Computed values

Compound	Symmetry	System	Theory	Total DOS mass m_d* at T = 300 K [m₀]	300 K effective density of states of the band [×10¹⁹ per cm³]	S (model, 1e18 cm⁻³, 300 K) [μV K⁻¹]	Modeled maximum power factor at 300 K [μW/(cm K²)]	Electronic part of the relative permittivity (ε_el)	Static relative permittivity
rutile SnO2	P42/mnm	holes	PBEsol on HSE06 bands	1.5	4.5	490	3.9	4.00	11.9